Q: What does r²SCAN give for Au₄In₄Sr₃ (space group Immm, No. 71)?
A: The mean Bader charge (Sr) is 1.40 e, the mean Bader charge (Au) is -1.25 e and the mean Bader charge (In) is 0.20 e.

Task: estimate the r²SCAN+rVV10 result for UO2I (space group Cmcm).
Answer: electron mass (along a) 14 m_e, electron mass (along c) 15 m_e and electron mass (along b) 26 m_e

Q: What does r²SCAN+U give for Cu2CoSiO5 (space group C2/m)?
A: The rms displacement along one axis at 298 K (Cu) is 0.087 Å, the rms displacement along one axis at 298 K (Co) is 0.087 Å, the rms displacement along one axis at 298 K (Si) is 0.070 Å and the rms displacement along one axis at 298 K (O) is 0.085 Å.

Q: What does HSE12s give for a (110)-oriented surface of CoRuY₂ (space group Fm3̄m, No. 225) (9.4 Å thick) (remark: doubtful: it includes the strain energy of another functional's geometry)?
A: The surface energy is -0.05 J/m2.